Within r2SCAN+U, LuWO<sub>4</sub> [I4<sub>1</sub>/a, no. 88] is found to have a mean Bader charge (Lu) of 2.28 e, a mean Bader charge (W) of 2.77 e and a mean Bader charge (O) of -1.26 e.
Within r2SCAN+rVV10, C<sub>6</sub>H<sub>8</sub>AgIN<sub>2</sub> [P-1, no. 2] is found to have a mean Bader charge (Ag) of 0.36 e, a mean Bader charge (C) of 0.22 e, a mean Bader charge (N) of -1.21 e, a mean Bader charge (H) of 0.15 e and a mean Bader charge (I) of -0.42 e.
Within r²SCAN, CsKSnO3 [Cmcm] is found to have a mean Bader charge (Cs) of 0.84 e, a mean Bader charge (K) of 0.84 e, a mean Bader charge (Sn) of 2.38 e and a mean Bader charge (O) of -1.35 e.
Within r²SCAN, BaPt<sub>3</sub>Ge<sub>2</sub> [C2/m, no. 12] is found to have a mean Bader charge (Ba) of 1.28 e, a mean Bader charge (Pt) of -0.67 e and a mean Bader charge (Ge) of 0.37 e.
Within r²SCAN, Y7Fe2Se2 [Imm2] is found to have a mean Bader charge (Y) of 1.19 e, a mean Bader charge (Fe) of -2.54 e and a mean Bader charge (Se) of -1.63 e.
Within r²SCAN, La<sub>2</sub>Pt<sub>3</sub>Ga<sub>5</sub> [Ibam, no. 72] is found to have a mean Bader charge (La) of 1.60 e, a mean Bader charge (Pt) of -1.34 e and a mean Bader charge (Ga) of 0.17 e.
Within r2SCAN+rVV10, C<sub>20</sub>H<sub>10</sub>F<sub>4</sub>I<sub>2</sub>N<sub>4</sub> [P-1, no. 2] is found to have a mean Bader charge (C) of 0.33 e, a mean Bader charge (H) of 0.08 e, a mean Bader charge (N) of -1.28 e, a mean Bader charge (I) of 0.27 e and a mean Bader charge (F) of -0.68 e.
Within r²SCAN, Li(O<sub>2</sub>)<sub>4</sub> [R-3m, no. 166] is found to have a mean Bader charge (Li) of 0.91 e and a mean Bader charge (O) of -0.11 e.
Within r²SCAN, Rb<sub>2</sub>TlZn<sub>2</sub>F<sub>7</sub> [I4/mmm, no. 139] is found to have a mean Bader charge (Rb) of 0.90 e, a mean Bader charge (Tl) of 0.89 e, a mean Bader charge (Zn) of 1.51 e and a mean Bader charge (F) of -0.81 e.
Within r2SCAN+rVV10, Cd3(C4O4)2(OH)2 [C2/m] is found to have a mean Bader charge (Cd) of 1.41 e, a mean Bader charge (H) of 0.60 e, a mean Bader charge (C) of 0.89 e and a mean Bader charge (O) of -1.25 e.
Within r2SCAN+rVV10, Tl3DySb2S6 [C2/m] is found to have a mean Bader charge (Tl) of 0.60 e, a mean Bader charge (Dy) of 1.93 e, a mean Bader charge (Sb) of 1.30 e and a mean Bader charge (S) of -1.05 e.
K<sub>2</sub>ZnGeF<sub>6</sub> [R-3, no. 148] was studied in r²SCAN, where its mean Bader charge (K) equals 0.90 e, its mean Bader charge (Zn) equals 1.50 e, its mean Bader charge (Ge) equals 1.55 e and its mean Bader charge (F) equals -0.81 e.